Calculated properties

Calculations on monoclinic Cs5S2F (C2/c) with r2SCAN+rVV10 yield an energy above hull (E_hull) of 11 meV atom⁻¹, an E_coh of 3.04 eV per atom and a theoretical density of 4.24 g/cc.
With r2SCAN+U+rVV10, we obtain for monoclinic MoFrBr6 (C2/c) an energy above hull (E_hull) of 89 meV atom⁻¹, a theoretical density of 5.11 g/cc and a spin-orbit-corrected formation energy per atom of -0.902 eV per atom.
With r2SCAN+U+rVV10, we obtain for triclinic MoN2F4 (P-1) an energy above hull (E_hull) of 70 meV atom⁻¹ and a theoretical density of 3.03 g/cc.
Calculations on orthorhombic ULaNaS4 (Imma) with r2SCAN+rVV10 yield an energy above hull (E_hull) of 127 meV atom⁻¹, an E_coh of 5.31 eV per atom, a theoretical density of 4.31 g/cc and a spin-orbit-corrected formation energy per atom of -1.929 eV per atom.
Calculations on triclinic La2Te5O13 (P-1) with r2SCAN+rVV10 yield an energy above hull (E_hull) of 15 meV atom⁻¹, an E_coh of 4.78 eV per atom, a theoretical density of 5.67 g/cc and a spin-orbit-corrected formation energy per atom of -1.871 eV per atom.
With r2SCAN+rVV10, we obtain for triclinic C15H9I2N (P-1) an energy above hull (E_hull) of 260 meV atom⁻¹, an E_coh of 5.26 eV per atom, a theoretical density of 2.31 g/cc and a spin-orbit-corrected formation energy per atom of 0.089 eV per atom.
With r2SCAN+rVV10, we obtain for Cs2AuTaS4 (Fddd) an energy above hull (E_hull) of 19 meV atom⁻¹, an E_coh of 4.45 eV per atom, a theoretical density of 5.12 g/cc and a spin-orbit-corrected formation energy per atom of -1.196 eV per atom.
With r2SCAN+rVV10, we obtain for TlAuZrTe3 (P21/m) an energy above hull (E_hull) of 0.0 meV atom⁻¹, an E_coh of 3.93 eV per atom, a theoretical density of 8.25 g/cc and a spin-orbit-corrected formation energy per atom of -0.623 eV per atom.
With r2SCAN+rVV10, we obtain for trigonal TmSrLiCl6 (P-31c) (remark: 4f levels left out) an energy above hull (E_hull) of 8 meV atom⁻¹ and a theoretical density of 3.36 g/cc.
Calculations on monoclinic GaPbAg2F8 (P2/m) with r²SCAN yield an energy above hull (E_hull) of 55 meV atom⁻¹, an E_coh of 3.64 eV per atom, a theoretical density of 6.18 g/cc and a spin-orbit-corrected formation energy per atom of -2.075 eV per atom.
Calculations on tetragonal MoPa2CoO8 (I-4) with r2SCAN+U yield an energy above hull (E_hull) of 15 meV atom⁻¹, a theoretical density of 8.58 g/cc and a spin-orbit-corrected formation energy per atom of -3.025 eV per atom.
With r2SCAN+U, we obtain for cubic double perovskite FeCoLa2O6 an energy above hull (E_hull) of 31 meV atom⁻¹ and a theoretical density of 7.12 g/cc.
With r²SCAN, we obtain for orthorhombic RuY3O7 (C222_1) an energy above hull (E_hull) of 0.0 meV atom⁻¹, an E_coh of 6.55 eV per atom and a theoretical density of 5.61 g/cc.
With r2SCAN+rVV10, we obtain for tetragonal ordered Sr0.75Ca0.25S (P4/mmm) an energy above hull (E_hull) of 19 meV atom⁻¹, an E_coh of 5.01 eV per atom and a theoretical density of 3.42 g/cc.
With r²SCAN, we obtain for monoclinic SrTlO2Cl (P2_1/m) an energy above hull (E_hull) of 61 meV atom⁻¹, an E_coh of 4.01 eV per atom, a theoretical density of 5.06 g/cc and a spin-orbit-corrected formation energy per atom of -1.823 eV per atom.
Calculations on trigonal YCaTlCl6 (P-31c) with r2SCAN+rVV10 yield an energy above hull (E_hull) of 33 meV atom⁻¹, an E_coh of 4.26 eV per atom, a theoretical density of 3.24 g/cc and a spin-orbit-corrected formation energy per atom of -2.379 eV per atom.